Calculated properties

| Crystal | Symmetry | Case | Functional | Remark | Electron effective mass [electron masses] |
|---|---|---|---|---|---|
| CdCaO2 | P3_121, #152 | - | r2SCAN | - | 0.38 |
| Al2BaSi2O8 | P2_1/c, #14 | - | r2SCAN | - | 0.48 |
| HfIn2Br5Cl | I4mm, #107 | - | r2SCAN+rVV10 | - | 1.40 |
| Al4PbBaO8 | Pm, #6 | - | HSE06 | - | 0.55 |
| ZnPb5Se6 | C2/m, #12 | uniaxial [001] strain of +3% | PBEsol | doubtful: the gap is so narrow that the bands may be inverted | 0.15 |
| MnFe2F6 | P42/mnm | - | r2SCAN+U | - | 0.53 |
| PrNdNb2O8 | I-4 | - | r2SCAN | - | 2.70 |
| C16H28N2S2Zn | C2, #5 | - | BEEF-vdW | - | 4.48 |
| Ca4NpN4 | C2/m | - | r2SCAN | - | 3.30 |
| AgAl2S3I | Cm | - | r2SCAN | - | 0.27 |
| Tl2ThSnTe4 | P2/m | - | r2SCAN+rVV10 | - | 1.30 |
| TcMgLa2O6 | C2/m, #12 | - | r2SCAN | - | 3.40 |